When Au3IrOF4 (P-3, no. 147) is calculated with DFT (r2SCAN) (remark: the magnetic order is undecided), the net magnetization is 0.08 μB/atom.

When Ca2V2O7 (101) on top of hexagonal CuI (11-20) is calculated with r²SCAN+rVV10 with HSE06 band edges, the valence-band edge of Ca2V2O7 above that of CuI is -2.64 eV and the conduction-band edge of Ca2V2O7 above that of CuI is -0.73 eV.

We ran DFT (r2SCAN) on AgPdF6 (P-1, no. 2) (for T = 300 K) and found that its lattice thermal conductivity κL is 2.9 W m-1 K-1, its kL (no isotope scattering) is 2.9 W m-1 K-1, its κph with boundary scattering for 100 nm grains is 2.4 W m-1 K-1, its thermal diffusivity α (lattice only) is 1.1 mm²/s, its volumetric specific heat at constant volume is 2.61 MJ/(m³ K) and its heat-capacity-weighted anharmonic linewidth (% of frequency) is 3.9.

We ran r²SCAN+rVV10 with HSE06 band edges on RbO (011) on top of TiO2 (100) [P42/mnm] and found that its valence-band edge of RbO above that of TiO2 is 2.20 eV and its conduction-band edge of RbO above that of TiO2 is 2.32 eV.

When holes in Ga3PTe3 (Cm) is calculated with HSE06 + spin-orbit coupling, the Seebeck coefficient (1e+18 cm⁻³ doping, 600 K) is 228 μV/K, the Seebeck coefficient (1e+19 cm⁻³ doping, 600 K) is 356 μV/K, the Seebeck coefficient (1e+20 cm⁻³ doping, 600 K) is 183 μV/K and the Seebeck coefficient (1e+21 cm⁻³ doping, 600 K) is 45 μV/K.

We ran DFT (r2SCAN) on Sc2GaAlN4 (I-4, no. 82) and found that its low-frequency dielectric constant is 11.1.

When CoBr2 (I-42d, no. 122) is calculated with r²SCAN+rVV10, the shear modulus G is 9 GPa and the elastic modulus is 23 GPa.

When CaNiGe (P4/nmm) is calculated with DFT (r2SCAN) (remark: metallic, and in good metals electrons carry most of the heat), the κe (Wiedemann–Franz, 300 K) is 21 W m-1 K-1, the Pugh's ratio B/G is 1.76, the P-wave velocity VP is 4.84 km s⁻¹, the S-wave velocity VS is 2.76 km s⁻¹, the vm is 3.06 km s⁻¹, the θD is 341 K and the minimum lattice thermal conductivity is 0.81 W m-1 K-1.

We ran r²SCAN+rVV10 on AgSnTe2 (R-3m, no. 166) and found that its E_form is -0.21 eV atom⁻¹.

We ran DFT (r2SCAN) on Sr3IrAu (C2/m, no. 12) and found that its fractional change in magnetic moment per fractional change in volume is -1.05 and its hydrostatic bulk modulus is 24.7 GPa.

When the (110) facet of MgAg2In (Fm-3m, no. 225) (top layer MgAg2In, then MgAg2In) is calculated with DFT (r2SCAN), the WF is 4.29 eV.

When C18H15BrO3 (P21, no. 4) is calculated with hybrid DFT (HSE06), the calculated electronic band gap is 3.76 eV.

We ran r²SCAN+rVV10 on Rb2BaThSe4 (P2/m, no. 10) and found that its shortest Th–Se distance is 2.88 angstrom, its shortest Ba–Se distance is 3.22 angstrom and its shortest Rb–Se distance is 3.38 angstrom.

We ran r²SCAN+U on Ba3Ti2O6 (I4/mmm, no. 139) and found that its imaginary dielectric function ε2 (interband only) at 0.5 eV is 5.3, its imaginary dielectric function ε2 (interband only) at 0.75 eV is 3.5, its imaginary dielectric function ε2 (interband only) at 1 eV is 3.6, its imaginary dielectric function ε2 (interband only) at 1.25 eV is 2.7, its imaginary dielectric function ε2 (interband only) at 1.5 eV is 1.9 and its imaginary dielectric function ε2 (interband only) at 2 eV is 2.4.

When a missing F atom (V_F) in beta-BaAlF5 (atomic position 4e: 0.43, 0.62, 0.45) is calculated with r²SCAN with HSE06 band edges, the unpaired electron count at charge +1 is 0.00, the unpaired electron count at charge 0 is 1 and the unpaired electron count at charge -1 is 0.00.

When MgAgSn (F-43m) is calculated with r²SCAN+rVV10, the net magnetization is 0.00 μB/atom.